DFT results

DFT (r2SCAN) gives the molybdenum chromium arsenide MoCrAs2 (Imm2, orthorhombic) a mean Bader basin volume (Mo) of 15.5 Å³, a mean Bader basin volume (Cr) of 10.9 Å³ and a mean Bader basin volume (As) of 18.5 Å³.
r2SCAN+rVV10 gives the lanthanum bismuth telluride La4BiTe3 (Cmmm, orthorhombic) a mean Bader basin volume (La) of 24.9 Å³, a mean Bader basin volume (Bi) of 45.7 Å³ and a mean Bader basin volume (Te) of 43.2 Å³.
DFT (r2SCAN) predicts that PtAl2 (Pnma) has a mean Bader basin volume (Pt) of 33.2 Å³ and a mean Bader basin volume (Al) of 6.6 Å³.
DFT (r2SCAN) predicts that the Fe-Ni-Rh compound Fe3Ni2Rh3 (Immm, orthorhombic) has a mean Bader basin volume (Fe) of 10.1 Å³, a mean Bader basin volume (Ni) of 11.5 Å³ and a mean Bader basin volume (Rh) of 16.1 Å³.